Simulation summary

Task: estimate the r2SCAN result for Ta2Ir2GaSb [I-42d].
Answer: elastic constant (C11) 293 GPa, elastic constant (C12) 158 GPa, elastic constant (C13) 158 GPa, elastic constant (C33) 290 GPa, elastic constant (C44) 94.6 GPa and elastic constant (C66) 96.2 GPa

Task: estimate the r2SCAN result for Ba4CrPa3O12 [Im-3m].
Answer: elastic constant (C11) 246 GPa, elastic constant (C12) 77.1 GPa and elastic constant (C44) 54.8 GPa

Q: What does r2SCAN give for La5Sn3I [P63/mcm]?
A: The elastic constant (C11) is 106 GPa, the elastic constant (C12) is 38.5 GPa, the elastic constant (C13) is 29.7 GPa, the elastic constant (C33) is 70.9 GPa and the elastic constant (C44) is 29.7 GPa.

Task: estimate the r2SCAN result for Ca2Ag3Ga2 [C2/m].
Answer: elastic constant (C11) 80.3 GPa, elastic constant (C12) 50.4 GPa, elastic constant (C13) 24.6 GPa, elastic constant (C22) 82.4 GPa, elastic constant (C23) 52.6 GPa and elastic constant (C33) 114 GPa

Task: estimate the r2SCAN result for CaMn3N3 [P21/m].
Answer: elastic constant (C11) 202 GPa, elastic constant (C12) 46.5 GPa, elastic constant (C13) 64.3 GPa, elastic constant (C22) 205 GPa, elastic constant (C23) 51.6 GPa and elastic constant (C33) 190 GPa

Q: What does r2SCAN+U give for CuNiP2O7 [C2]?
A: The elastic constant (C44) is 73.8 GPa, the elastic constant (C55) is 76.2 GPa, the elastic constant (C66) is 34.7 GPa, the elastic constant (C15) is 21.4 GPa, the elastic constant (C25) is 31.8 GPa and the elastic constant (C35) is 45.6 GPa.